Computed values

Task: estimate the Vashishta (force field) result for α-quartz silica (P3221).
Answer: cell volume (9 atoms) 113.2 Å³

Q: What does MACE-MPA-0 (machine-learned potential) give for Na2PdNiH6 (P-3m1)?
A: The cell volume (10 atoms) is 106.8 Å³.

Q: What does r2SCAN give for Lu6As2PSb3 (C2/m)?
A: The cell volume (24 atoms) is 599.3 Å³.

Task: estimate the PBEsol result for NiMnGe4 (P4/mmm).
Answer: cell volume 88.19 Å³, number of atoms in the cell 6 and volume per atom 14.70 Å³

Q: What does r2SCAN+rVV10 give for NiFeNbAs (Cmcm)?
A: The cell volume (Z = 8) is 447.0 Å³.

Q: What does r2SCAN+rVV10 give for Ti2WS8 (Pm)?
A: The cell volume is 416.5 Å³ and the number of formula units Z is 2.

Q: What does PET-OMat-S (machine-learned potential) give for CuIn (Cmcm)?
A: The cell volume (8 atoms) is 144.4 Å³.

Q: What does PET-MAD-S 1.6 (machine-learned potential) give for Ga2Al2NAs3 (R3m)?
A: The cell volume (hexagonal axes) is 476.8 Å³ and the number of atoms in the cell is 24.

Task: estimate the PET-OMat-S (machine-learned potential) result for manganese ditelluride (Pnnm).
Answer: cell volume 129.7 Å³ and number of atoms in the cell 6

Task: estimate the PET-OMat-S (machine-learned potential) result for V2CsP2 (I4/mmm).
Answer: cell volume 237.5 Å³ and number of atoms in the cell 10

Task: estimate the HSE06 result for thortveitite-type scandium disilicate.
Answer: cell volume 253.7 Å³ and number of atoms in the cell 22

Q: What does PBEsol give for AlAgTe2O8 (P2/c)?
A: The cell volume (24 atoms) is 278.8 Å³.